First-principles data

When glassy (Ta2O5)0.88(Lu2O3)0.12 is calculated with r²SCAN (remark: a learned potential made the glass), the low-frequency dielectric constant is 20.084.
We ran r²SCAN on SrAuSn2 (Cmcm) and found that its B0 is 54 GPa.